Simulation summary

* Ir<sub>2</sub>NiO<sub>6</sub> (100) [P4<sub>2</sub>/mnm, tetragonal], 8.9 Å thick layer: PBEsol+DMFT electronic heat capacity coefficient γ 38.592 mJ/(mol K²)
* TaRuCoAl [P4mm, tetragonal]: PBEsol+DMFT electronic heat capacity coefficient γ 6.564 mJ/(mol K²)
* NbSn [I4/mmm, tetragonal], +0.8% axial strain in the [001] direction: PBEsol+DMFT electronic heat capacity coefficient γ 4.456 mJ/(mol K²)
* YNbAsO [P4/nmm]: PBEsol+DMFT electronic heat capacity coefficient γ 6.196 mJ/(mol K²)
* Ta<sub>2</sub>W<sub>2</sub>Ru [Fmmm, orthorhombic]: PBEsol+DMFT electronic heat capacity coefficient γ 9.165 mJ/(mol K²)
* Co<sub>2</sub>WAl<sub>2</sub> [I4/mmm, tetragonal]: PBEsol+DMFT electronic heat capacity coefficient γ 30.450 mJ/(mol K²)
* Mg<sub>3</sub>Ru<sub>2</sub>In<sub>2</sub> [R-3m, rhombohedral]: PBEsol+DMFT electronic heat capacity coefficient γ 6.377 mJ/(mol K²)
* VZnCd<sub>2</sub>In<sub>3</sub> [C2/m, monoclinic]: PBEsol+DMFT electronic heat capacity coefficient γ 10.150 mJ/(mol K²)